Calculations on 2H-WTe2 (P63/mmc) (at 300 K) with r2SCAN+rVV10 yield a lattice thermal conductivity κ$_{L}$ of 18 W m⁻¹ K⁻¹, an isotope-pure lattice thermal conductivity (LTC) of 19 W m⁻¹ K⁻¹, a lattice thermal conductivity of a polycrystal with 100 nm grains of 8.5 W m⁻¹ K⁻¹, a phononic thermal diffusivity of 12 mm²/s, an isochoric volumetric heat capacity of 1.54 MJ/(m³ K) and a mode-heat-capacity-weighted average anharmonic linewidth as a percentage of frequency of 0.33.
Calculations on the yttrium cobalt carbide Y$_{3}$CoC$_{4}$ (Immm, #71) with DFT (r2SCAN) yield a magnetic moment per atom of 0.00 μB/atom.
With DFT (r2SCAN), we obtain for ordered Ga$_{0.5}$Al$_{0.5}$N (R-3m, #166) (ε_[0001] = +0.75%, uniaxial) an E(ε) − E(0) of 0.811 meV per atom and a uniaxial stress (+ tensile, − compressive) of 4.674 GPa.
Calculations on the point defect V_Ti in S₅Sr₂TiZn (#36) with r2SCAN with HSE06 band edges (remark: further charges may be stable; By its imaginary polar vibration the perfect crystal would distort at 0 K, and these numbers are for the undistorted form) yield a ZPL for capture of a valence-band hole (initial charge state +1) of 0.73 eV and a Franck–Condon shift for hole capture at charge +1 of 0.75 eV.
Calculations on Fm-3m CaF2(110) on Fddd Sc2Se3(001) with r2SCAN+rVV10 yield an ideal work of separation (W$_{sep}$) of 0.80 J m⁻², a shortest film–substrate distance of 1.97 angstrom and an interfacial dipole shift of -1.87 eV.
With hybrid DFT (HSE06), we obtain for a La substitutional on Zr next to an Al substitutional on Zr (LaZr–AlZr) in monoclinic zirconia (remark: the host may rearrange around Al_Zr–La_Zr(0)) a (0/2-) charge transition level above the VBM of 1.66 eV and a (0/2-) charge transition level below the CBM of 3.55 eV.
With r2SCAN with HSE06 band edges, we obtain for interstitial O in BaGeO3 (P212121) a ZPL for capture of a valence-band hole (initial charge state -1) of 2.96 eV and a Franck–Condon shift for hole capture at charge -1 of 2.40 eV.
Calculations on the Pd-Ag-Au compound PdAg$_{4}$Au (C2/m, #12) with DFT (r2SCAN) yield a smallest silver–silver separation d$_{min}$ of 2.83 angstrom and a d$_{NN}$(Pd–Au) of 2.86 angstrom.
Calculations on a (110) slab of beta-silicon triboride (B-terminated, with 2 B beneath) with DFT (r2SCAN) yield a perpendicular relaxation of the outermost boron atoms away from the slab's central plane of -0.15 angstrom.
Calculations on Ti4VN4 (I4/m) with r2SCAN+DMFT at 600 K with no U on the anions, paramagnetic, from the conductivity under 0.5 eV yield a plasma energy ħω_p from σ$_{1}$(ω) below 0.5 eV in dynamical mean-field theory of 4.25 eV.
With r2SCAN with HSE06 band edges, we obtain for a Mg substitutional on Li (MgLi) in lithium tantalate (Pnma, #62) (growth conditions giving the lowest defect formation energy) (remark: further charges may be stable) a midgap formation energy of -1.36 eV.
Calculations on the strontium zinc oxide SrZnO (P4/nmm, #129) with DFT (r2SCAN) yield a volume per atom of 16.4 Å³ per atom.
Calculations on glassy Zr$_{0.67}$Ti$_{0.25}$Ta$_{0.08}$O$_{2.04}$ with r2SCAN+rVV10 (remark: a learned potential made the glass; this method failed its lab check; its conductivities tend to be low) yield a κ$_{AF}$ at 600 K of 1.23 W m⁻¹ K⁻¹.
With r2SCAN+U, we obtain for Sr10CuFe4O20 (I4/m) a Cu 3d PDOS per atom integrated over occupied states of 9.0, a copper 3d band centre (filled states only, Fermi level at zero) of -4.11 eV, a Fe 3d PDOS per atom integrated over occupied states of 5.6, an iron 3d band centre (filled states only, Fermi level at zero) of -5.89 eV, an O 2p PDOS per atom integrated over occupied states of 5.2 and an oxygen 2p band centre (filled states only, Fermi level at zero) of -2.29 eV.
With r2SCAN+rVV10, we obtain for La6SbP2S3 (C2/m) an average Bader charge of La of 1.63 e, an average Bader charge of Sb of -1.61 e, an average Bader charge of P of -1.84 e and an average Bader charge of S of -1.49 e.
With r2SCAN+rVV10, we obtain for the potassium gallium aluminum bromide KGaAl$_{2}$Br$_{8}$ (R-3, #148) a d$_{NN}$(Al–Br) of 2.30 angstrom, a d$_{NN}$(Ga–Br) of 3.13 angstrom and a d$_{NN}$(K–Br) of 3.65 angstrom.